{"compound": "AgBa3Zn3", "space_group": "C2/m", "method": "r2SCAN meta-GGA", "E_above_hull [meV per atom]": 36, "atomisation energy per atom [eV/atom]": 2.11, "Fermi-level density of states [per eV per atom]": 0.89, "bare Sommerfeld coefficient [mJ/(mol K²)]": 14.63, "mass per unit volume [g/cm^3]": 5.21}